Sr₂P₄O₁₂·6H₂O in P1̄, triclinic | r2SCAN | electron effective mass 0.52 electron masses
WTeBr9 in P21/m | r2SCAN+U+rVV10 | bulk modulus 12 GPa
K₂ThCl₈ in C2/m, monoclinic | r2SCAN+rVV10 | band centre from the valence band top (filled shells, Cl 3p) -1.36 eV
Cr₃Al in Immm, orthorhombic | r2SCAN | theoretical band gap 0.30 eV
spinel Sn3N4 in Fd-3m | PBEsol | volume 13.2 Å³ per atom
cubic BAs(111)B/rhombohedral RbLuS₂(0001) interface | r2SCAN+rVV10 | work of separation 0.477 J/m² | shortest distance across 3.49 Å
Ca₃Ni₇Pt₂ in R3̄m, rhombohedral | r2SCAN | nearest neighbours (Ni–Ni) 2.49 Å | nearest neighbours (Ni–Pt) 2.52 Å | nearest neighbours (Ca–Ni) 2.88 Å | nearest neighbours (Ca–Pt) 2.91 Å
Fe₄PtPd₂Ni₃ in P4mm, tetragonal, cobalt substituting for iron (site 4 of 4), x_Co = 25% | BEEF-vdW | density of states within about 0.4 eV of the Fermi level 0.951 states/eV per atom | spin polarisation near the Fermi level -55.14 % | net spin moment of the cell 12.77 μB | largest spin moment on one atom 2.799 μB